Calculated properties

With r²SCAN, we obtain for monoclinic AgSe5 in C2 a unit cell volume of 666.2 Å³ and a number of atoms in the cell of 24.

Calculations on tetragonal CsAg2TeCl in I4mm with r²SCAN yield a unit cell volume (Z = 2) of 316.4 Å³ and a volume per atom of 31.64 Å³.

Calculations on orthorhombic RbCaCl3 in Pnma with GGA-PBE yield a unit cell volume (20 atoms) of 620.6 Å³.

With r²SCAN, we obtain for tetragonal Li2AgAsS4 in I-42m a unit cell volume (16 atoms) of 333.3 Å³.